DFT results

[r²SCAN+U] Fe4YbBaO7 (P21): minimum iron–oxygen bond distance d_min = 1.88 angstrom, minimum ytterbium–oxygen bond distance d_min = 2.23 angstrom, minimum barium–oxygen bond distance d_min = 2.73 angstrom
[DFT (r2SCAN)] SnGa4Sb2Se (I-42m): r2SCAN electronic dielectric constant = 15.45
[DFT (r2SCAN)] Al3PtY3Ge2 (P-62m): ΔH_f = -0.98 eV per atom
[DFT (r2SCAN)] GaZn2Pt4Ti (P4/mmm): average imaginary part of the interband relative permittivity (800–2500 nm) = 27